- Co₂NiY₃ in #123: r2SCAN meta-GGA mean Bader charge (Y) 1.45 e, mean Bader charge (Co) -1.44 e, mean Bader charge (Ni) -1.46 e
- Ba₃GaGe₃ in #44: r2SCAN meta-GGA bulk modulus 37 GPa
- Sn7S2Se2Te3 in R-3m, +2.4% biaxial strain in the (0001) plane: DFT (PBEsol) energy relative to the unstrained cell 7.145 meV/atom, mean in-plane stress, positive in tension 1.734 GPa
- Ti6Co5Ga in Immm: r2SCAN meta-GGA calculated band gap 0.0 eV
- AgCu₂Zn₃ in #123: r2SCAN meta-GGA colour CIELAB (L*) 86, colour CIELAB (a*) 18, colour CIELAB (b*) 22, colour CIELAB (C*) 28
- B₆O (boron suboxide) in #166, (0001) surface, terminated by O over 3 B, from the bulk band edges: r2SCAN meta-GGA surface ionization energy 5.6 eV
- Al₅Ir₄Ti in #123: optB88-vdW density of states within about 0.2 eV of the Fermi level 0.289 states/eV per atom
- CrMo₄V₄ in #139: r2SCAN meta-GGA unscreened plasma energy of free electrons 6.12 eV, least unscreened plasma energy over polarisations 5.62 eV, lowest plasmon 11.11 eV, plasmonic quality −ε1/ε2 at 633 nm 0.01, sunlight absorbed by an opaque piece 34 %, daylight through a 10 nm film 14 %
- CuHf₃O in #63: r2SCAN meta-GGA colour CIELAB (L*) 76, colour CIELAB (a*) 0.00, colour CIELAB (b*) 2, colour CIELAB (C*) 3
- IrLi₄O₄ in #87: HISS (remark: not the ground state) elastic constant C44 32.70 GPa, largest spin moment on one atom 1.619 μB, Poisson's ratio (Hill average) 0.300, longitudinal speed of sound in a polycrystal 4.827 km/s, transverse speed of sound in a polycrystal 2.580 km/s, elastic Debye temperature 392.9 K
- FeInO₆Te in #102, at 600 K: r²SCAN+U lattice thermal conductivity within one 100 nm grain (a) 5.0 W/(m K), lattice thermal conductivity within one 100 nm grain (b) 5.0 W/(m K), lattice thermal conductivity within one 100 nm grain (c) 4.3 W/(m K)
- Au₃Ca₂GaZn₄ in #115: r2SCAN meta-GGA absorption of a small sphere in water (400 to 700 nm) 22 μm²/μm³, absorption of a small sphere in water (700 to 1350 nm) 3.3 μm²/μm³